[r2SCAN meta-GGA] ThB12 [Fm-3m] (remark: metallic, and in good metals electrons carry most of the heat): bulk over shear modulus = 1.07, longitudinal sound speed = 9.82 km/s, transverse sound speed = 6.34 km/s, mean sound speed = 6.95 km/s, Debye temperature = 1017 K, minimum lattice thermal conductivity = 3.0 W/(m K)
[r2SCAN meta-GGA] Pd5GeBi [P4/mmm] (remark: metallic, and in good metals electrons carry most of the heat): bulk over shear modulus = 3.76, longitudinal sound speed = 4.16 km/s, transverse sound speed = 1.84 km/s, mean sound speed = 2.08 km/s, Debye temperature = 242 K, minimum lattice thermal conductivity = 0.66 W/(m K)
[r2SCAN meta-GGA] Ca2In8Al [P4/mmm] (remark: metallic, and in good metals electrons carry most of the heat): bulk over shear modulus = 3.09, longitudinal sound speed = 3.22 km/s, transverse sound speed = 1.53 km/s, mean sound speed = 1.72 km/s, Debye temperature = 173 K, minimum lattice thermal conductivity = 0.40 W/(m K)
[r2SCAN meta-GGA] VPd4Au3 [I4/mmm] (remark: metallic, and in good metals electrons carry most of the heat): bulk over shear modulus = 3.32, longitudinal sound speed = 4.09 km/s, transverse sound speed = 1.90 km/s, mean sound speed = 2.14 km/s, Debye temperature = 254 K, minimum lattice thermal conductivity = 0.70 W/(m K)
[r2SCAN meta-GGA] Ni4RhCu4 [I4/mmm] (remark: metallic, and in good metals electrons carry most of the heat): bulk over shear modulus = 2.66, longitudinal sound speed = 5.43 km/s, transverse sound speed = 2.72 km/s, mean sound speed = 3.05 km/s, Debye temperature = 404 K, minimum lattice thermal conductivity = 1.2 W/(m K)
[r2SCAN meta-GGA] Pd7InSn2 [I4/mmm] (remark: metallic, and in good metals electrons carry most of the heat): bulk over shear modulus = 3.96, longitudinal sound speed = 4.27 km/s, transverse sound speed = 1.86 km/s, mean sound speed = 2.10 km/s, Debye temperature = 239 K, minimum lattice thermal conductivity = 0.65 W/(m K)
[r2SCAN meta-GGA] Ta3Ru4Cu [Pmmm] (remark: metallic, and in good metals electrons carry most of the heat): bulk over shear modulus = 2.70, longitudinal sound speed = 5.27 km/s, transverse sound speed = 2.62 km/s, mean sound speed = 2.94 km/s, Debye temperature = 355 K, minimum lattice thermal conductivity = 0.96 W/(m K)
[r2SCAN+rVV10] C4H6O4Zn [P21/c]: bulk over shear modulus = 1.89, longitudinal sound speed = 3.05 km/s, transverse sound speed = 1.70 km/s, mean sound speed = 1.89 km/s, Debye temperature = 262 K, minimum lattice thermal conductivity = 0.78 W/(m K)
[r2SCAN+rVV10] C7H3BrFNO3 [P21]: bulk over shear modulus = 2.09, longitudinal sound speed = 3.44 km/s, transverse sound speed = 1.86 km/s, mean sound speed = 2.07 km/s, Debye temperature = 271 K, minimum lattice thermal conductivity = 0.77 W/(m K)
[r2SCAN meta-GGA] K3Cr11S18 [C2/m]: bulk over shear modulus = 1.57, longitudinal sound speed = 5.65 km/s, transverse sound speed = 3.32 km/s, mean sound speed = 3.68 km/s, Debye temperature = 411 K, minimum lattice thermal conductivity = 0.96 W/(m K)
[r2SCAN+rVV10] Cs2RbK2CuSb2 [R-3m]: bulk over shear modulus = 1.90, longitudinal sound speed = 2.72 km/s, transverse sound speed = 1.51 km/s, mean sound speed = 1.69 km/s, Debye temperature = 149 K, minimum lattice thermal conductivity = 0.28 W/(m K)
[r2SCAN meta-GGA] NiPt [P4/nmm] (remark: metallic, and in good metals electrons carry most of the heat): bulk over shear modulus = 2.59, longitudinal sound speed = 4.74 km/s, transverse sound speed = 2.39 km/s, mean sound speed = 2.68 km/s, Debye temperature = 339 K, minimum lattice thermal conductivity = 0.96 W/(m K)
[r2SCAN meta-GGA] half-Heusler YNiBi: bulk over shear modulus = 1.60, longitudinal sound speed = 4.26 km/s, transverse sound speed = 2.49 km/s, mean sound speed = 2.76 km/s, Debye temperature = 292 K, minimum lattice thermal conductivity = 0.65 W/(m K)
[r2SCAN meta-GGA] NiPdS2 [P-4m2]: bulk over shear modulus = 4.99, longitudinal sound speed = 5.07 km/s, transverse sound speed = 2.01 km/s, mean sound speed = 2.28 km/s, Debye temperature = 263 K, minimum lattice thermal conductivity = 0.76 W/(m K)
[r2SCAN meta-GGA] Zr5MnSb3 [P-62m] (remark: metallic, and in good metals electrons carry most of the heat): bulk over shear modulus = 1.91, longitudinal sound speed = 5.05 km/s, transverse sound speed = 2.80 km/s, mean sound speed = 3.12 km/s, Debye temperature = 336 K, minimum lattice thermal conductivity = 0.78 W/(m K)
[r2SCAN+rVV10] Ba5BiP2 [I4/mcm]: bulk over shear modulus = 1.53, longitudinal sound speed = 3.25 km/s, transverse sound speed = 1.92 km/s, mean sound speed = 2.13 km/s, Debye temperature = 188 K, minimum lattice thermal conductivity = 0.35 W/(m K)
[r2SCAN meta-GGA] SrGeF6 [Fm-3m]: bulk over shear modulus = 2.66, longitudinal sound speed = 5.21 km/s, transverse sound speed = 2.61 km/s, mean sound speed = 2.92 km/s, Debye temperature = 329 K, minimum lattice thermal conductivity = 0.83 W/(m K)
[r2SCAN meta-GGA] Ti2RhPd [P4/mmm] (remark: metallic, and in good metals electrons carry most of the heat): bulk over shear modulus = 2.91, longitudinal sound speed = 5.66 km/s, transverse sound speed = 2.75 km/s, mean sound speed = 3.09 km/s, Debye temperature = 372 K, minimum lattice thermal conductivity = 1.0 W/(m K)
[r2SCAN+rVV10] SrLaAgSe3 [P21/m]: bulk over shear modulus = 1.98, longitudinal sound speed = 3.23 km/s, transverse sound speed = 1.78 km/s, mean sound speed = 1.98 km/s, Debye temperature = 195 K, minimum lattice thermal conductivity = 0.41 W/(m K)
[r2SCAN meta-GGA] VRhB3 [Cmcm] (remark: metallic, and in good metals electrons carry most of the heat): bulk over shear modulus = 1.74, longitudinal sound speed = 8.61 km/s, transverse sound speed = 4.91 km/s, mean sound speed = 5.45 km/s, Debye temperature = 793 K, minimum lattice thermal conductivity = 2.4 W/(m K)
[r2SCAN meta-GGA] Mg2Zr3PdPt2Al [Amm2] (remark: metallic, and in good metals electrons carry most of the heat): bulk over shear modulus = 2.76, longitudinal sound speed = 4.77 km/s, transverse sound speed = 2.36 km/s, mean sound speed = 2.65 km/s, Debye temperature = 298 K, minimum lattice thermal conductivity = 0.75 W/(m K)
[r2SCAN meta-GGA] YCu6O8 [Fm-3m] (remark: metallic, and in good metals electrons carry most of the heat): bulk over shear modulus = 3.18, longitudinal sound speed = 6.35 km/s, transverse sound speed = 2.99 km/s, mean sound speed = 3.37 km/s, Debye temperature = 425 K, minimum lattice thermal conductivity = 1.2 W/(m K)
[r2SCAN meta-GGA] AlSiCN [P3m1]: bulk over shear modulus = 1.38, longitudinal sound speed = 11.5 km/s, transverse sound speed = 6.97 km/s, mean sound speed = 7.70 km/s, Debye temperature = 1050 K, minimum lattice thermal conductivity = 3.0 W/(m K)
[r2SCAN meta-GGA] Mg4Ir7Ge6 [Im-3m] (remark: metallic, and in good metals electrons carry most of the heat): bulk over shear modulus = 2.13, longitudinal sound speed = 4.95 km/s, transverse sound speed = 2.66 km/s, mean sound speed = 2.97 km/s, Debye temperature = 354 K, minimum lattice thermal conductivity = 0.92 W/(m K)
[r2SCAN+rVV10] C30H26Cu3N4O10 [P-1]: bulk over shear modulus = 2.71, longitudinal sound speed = 2.98 km/s, transverse sound speed = 1.48 km/s, mean sound speed = 1.66 km/s, Debye temperature = 234 K, minimum lattice thermal conductivity = 0.74 W/(m K)
[r2SCAN meta-GGA] La4Cu2N [C2/m] (remark: metallic, and in good metals electrons carry most of the heat): bulk over shear modulus = 2.78, longitudinal sound speed = 3.43 km/s, transverse sound speed = 1.69 km/s, mean sound speed = 1.90 km/s, Debye temperature = 193 K, minimum lattice thermal conductivity = 0.44 W/(m K)
[r2SCAN+rVV10] Ba2GaSbO [P21/m]: bulk over shear modulus = 1.84, longitudinal sound speed = 3.50 km/s, transverse sound speed = 1.97 km/s, mean sound speed = 2.19 km/s, Debye temperature = 210 K, minimum lattice thermal conductivity = 0.43 W/(m K)
[r2SCAN meta-GGA] YScAu [Pnma] (remark: metallic, and in good metals electrons carry most of the heat): bulk over shear modulus = 2.73, longitudinal sound speed = 3.97 km/s, transverse sound speed = 1.97 km/s, mean sound speed = 2.21 km/s, Debye temperature = 228 K, minimum lattice thermal conductivity = 0.53 W/(m K)
[r2SCAN meta-GGA] LaFeSiN [P4/nmm] (remark: metallic, and in good metals electrons carry most of the heat): bulk over shear modulus = 2.01, longitudinal sound speed = 6.01 km/s, transverse sound speed = 3.29 km/s, mean sound speed = 3.67 km/s, Debye temperature = 437 K, minimum lattice thermal conductivity = 1.1 W/(m K)
[r2SCAN meta-GGA] Y2Mg3Pd2 [C2/m] (remark: metallic, and in good metals electrons carry most of the heat): bulk over shear modulus = 2.30, longitudinal sound speed = 4.62 km/s, transverse sound speed = 2.42 km/s, mean sound speed = 2.71 km/s, Debye temperature = 289 K, minimum lattice thermal conductivity = 0.67 W/(m K)
[r2SCAN meta-GGA] MgIr5Al4 [P4/mmm] (remark: metallic, and in good metals electrons carry most of the heat): bulk over shear modulus = 1.67, longitudinal sound speed = 5.51 km/s, transverse sound speed = 3.18 km/s, mean sound speed = 3.53 km/s, Debye temperature = 440 K, minimum lattice thermal conductivity = 1.2 W/(m K)
[r2SCAN+rVV10] C13H11BrO2 [P21]: bulk over shear modulus = 2.18, longitudinal sound speed = 3.49 km/s, transverse sound speed = 1.86 km/s, mean sound speed = 2.08 km/s, Debye temperature = 291 K, minimum lattice thermal conductivity = 0.89 W/(m K)